First-principles data

VMoS2TeSe [Pm] | rev-vdW-DF2 | unit cell volume (Z = 2) 240.9 Å³ | volume per atom 20.07 Å³
La2SbTe [C2/m] | GGA-PBEsol | unit cell volume 264.5 Å³ | number of formula units Z 2
HgRbCs2F6 [Fm-3m] | r²SCAN | unit cell volume (40 atoms) 880.4 Å³
TiVS3Se [P3m1] | SCAN+rVV10 | unit cell volume 115.1 Å³ | number of atoms in the cell 6
PdLu2 [I4/mmm] | r²SCAN | unit cell volume (Z = 2) 141.8 Å³
AlIn4AuSe8 [P-42m] | PET-OMAD-S (machine-learned potential) | unit cell volume 380.0 Å³ | number of atoms in the cell 14
PbAu2 [Pbcn] | r²SCAN | unit cell volume (Z = 8) 519.1 Å³
In2Fe5Ti6 [Cmmm] | GGA-PBEsol | unit cell volume (26 atoms) 370.0 Å³
InMnF6 [P-1] | r2SCAN+U | unit cell volume (8 atoms) 107.7 Å³ | volume per atom 13.46 Å³
Mo5Ta3 [Im-3m] | HSE12+SOC | unit cell volume 259.0 Å³ | number of atoms in the cell 16
RuPS [P21/c] | r²SCAN | unit cell volume 180.4 Å³ | number of formula units Z 4
Ta4CaSe8 [R-3m] | r²SCAN | unit cell volume (hexagonal axes, 39 atoms) 937.2 Å³ | volume per atom 24.03 Å³
Al3PdIr2Ti3 [P-62m] | HSE | unit cell volume (9 atoms) 136.3 Å³
LaScP2 [R-3m] | PET-OMAD-S (machine-learned potential) | unit cell volume (hexagonal axes, Z = 3) 267.3 Å³
Sc2Se2Te [Immm] | HSE | unit cell volume 269.7 Å³ | number of atoms in the cell 10
Pt3Ho [Pm-3m] | optB88-vdW | unit cell volume 69.44 Å³ | number of formula units Z 1
AlAuSe2 [Pccm] | vdW-DF3-opt1 | unit cell volume (Z = 2) 199.2 Å³ | volume per atom 24.90 Å³
BaZrO3 [R-3c] | PET-OMAD-S (machine-learned potential) | unit cell volume (hexagonal axes, Z = 6) 438.5 Å³ | volume per atom 14.62 Å³
BaCs2I2Cl2 [I4/mmm] | r2SCAN+rVV10 | unit cell volume 669.9 Å³ | number of formula units Z 2
RhGe2 [I4/mcm] | HISS | unit cell volume 182.5 Å³ | number of atoms in the cell 12
2H-SiGe | AM05 | unit cell volume (4 atoms) 86.83 Å³
Al2ZnSiAs4 [I-4] | r2SCAN+rVV10 | unit cell volume 351.0 Å³ | number of formula units Z 2 | volume per atom 21.94 Å³
HfCaN2O8 [P-3] | GGA-PBEsol | unit cell volume 129.1 Å³ | number of atoms in the cell 12 | volume per atom 10.76 Å³
K2O6BrCl [R3m] | r²SCAN | unit cell volume (hexagonal axes, 30 atoms) 493.1 Å³
Ag2GeS2Se [Cmc2_1] | r²SCAN | unit cell volume (24 atoms) 563.7 Å³
ZrHfMo2Si4 [Pmm2] | GGA-PBE | unit cell volume 132.9 Å³ | number of atoms in the cell 8
Sc4Co2Pd [R-3m] | r²SCAN | unit cell volume (hexagonal axes) 373.8 Å³ | number of formula units Z 3 | volume per atom 17.80 Å³
Zn4SSeTe2 [Amm2] | Stillinger-Weber (force field) | unit cell volume (16 atoms) 398.7 Å³ | volume per atom 24.92 Å³
Ni3Li4F12 [R-3] | r2SCAN+U | unit cell volume (hexagonal axes) 562.6 Å³ | number of atoms in the cell 57
LaYSc2O6 [Pmn21] | MACE-MPA-0 (machine-learned potential) | unit cell volume (Z = 2) 260.9 Å³
TlGaO2 [P41212] | r²SCAN | unit cell volume 262.7 Å³ | number of atoms in the cell 16 | volume per atom 16.42 Å³
Li2NiZrO4 [C2/m] | rigid-ion Morse (force field) | unit cell volume 162.5 Å³ | number of atoms in the cell 16